We ran r2SCAN on tetragonal CuNa2NbS4 (space group I-42m) and found that its unit cell volume (16 atoms) is 382.8 Å³.

When monoclinic Ag2S2SeSn (space group Cc) is calculated with PBE, the volume of the unit cell is 626.4 Å³ and the number of atoms in the cell is 24.

We ran PBEsol on Bi2SeS2 (space group Pnma) and found that its unit cell volume is 505.1 Å³, its number of formula units Z is 4 and its volume per atom is 25.26 Å³.

When cubic GaO6Sr2Ta (space group Fm-3m) is calculated with PET-OMat-S+D3(BJ) (machine-learned potential), the cell volume V (Z = 4) is 499.4 Å³.

We ran PBEsol on orthorhombic Pt2SSe (space group Fmmm) and found that its volume of the unit cell is 632.7 Å³, its number of formula units Z is 8 and its volume per atom is 19.77 Å³.

We ran HSE06 on PbCdSnS3 (space group P3m1) and found that its cell volume (Z = 1) is 142.5 Å³.

When Cu2NiPbS4 (space group I-4) is calculated with revTPSS, the volume of the conventional unit cell is 314.4 Å³, the number of atoms in the cell is 16 and the volume per atom is 19.65 Å³.

When GaAl2P2Sb (space group Imm2) is calculated with mBEEF, the unit cell volume (12 atoms) is 276.6 Å³.